DFT results

[r²SCAN] amorphous In2O3, Ni on In's site, mean over sites, Fermi level at the valence band's top, against fcc Ni and tetragonal In (remark: the same calculation in HSE06 failed its lab check; a learned potential made the glass): formation energy (charge +1) = 1.89 eV, formation energy (charge 0) = 2.48 eV, formation energy (charge -1) = 3.67 eV
[r²SCAN] a-O-Hf-Si (16.7 at.% Hf and 16.7 at.% Si, balance O), N at the O position (N(O)), site average at EF = Ev, μ values from the N2 and O2 molecules (remark: the same calculation in HSE06 failed its lab check; a learned potential made the glass): formation energy (charge +1) = 4.50 eV, formation energy (charge 0) = 5.27 eV, formation energy (charge -1) = 6.79 eV
[r²SCAN] a-O-Zr (33.3 at.% Zr, balance O), Mo at the Zr position (Mo(Zr)), site-averaged, EF at the VBM, relative to bcc Mo and ω-Zr (remark: the same calculation in HSE06 failed its lab check; a learned potential made the glass): formation energy (charge +2) = 1.65 eV, formation energy (charge +1) = 3.43 eV, formation energy (charge 0) = 5.75 eV, formation energy (charge -1) = 8.72 eV
[HSE06] a-O-Al-Mg (28.6 at.% Al and 14.3 at.% Mg, balance O), F at the O position (F(O)), site average at EF = Ev, μ values from the F2 and O2 molecules (remark: this method failed its lab check; a learned potential made the glass; the carrier often lies away from the defect): formation energy (charge -1) = 6.30 eV
[r²SCAN] a-O-La (40 at.% La, balance O), interstitial C (C(i)), mean of the sampled sites, Fermi energy at the valence band edge, relative to graphitic carbon (remark: the same calculation in HSE06 failed its lab check; a learned potential made the glass): formation energy (charge -2) = 8.86 eV, formation energy (charge -3) = 11.61 eV, formation energy (charge -4) = 14.56 eV
[r²SCAN] a-O-Ti (33.3 at.% Ti, balance O), interstitial Zn (Zn(i)), site-averaged, EF at VBM, referenced to hcp Zn (remark: the same calculation in HSE06 failed its lab check; a learned potential made the glass): formation energy (charge +2) = -4.86 eV, formation energy (charge +1) = -2.14 eV, formation energy (charge 0) = 0.82 eV
[r²SCAN] a-O-Hf (33.3 at.% Hf, balance O), Se at the O position (Se(O)), ⟨E_f⟩ over sites, EF − E_VBM = 0 eV, reservoirs: O2 molecules and trigonal Se crystal (remark: the same calculation in HSE06 failed its lab check; a learned potential made the glass): formation energy (charge +2) = 1.51 eV, formation energy (charge +1) = 3.66 eV, formation energy (charge 0) = 4.88 eV, formation energy (charge -1) = 8.94 eV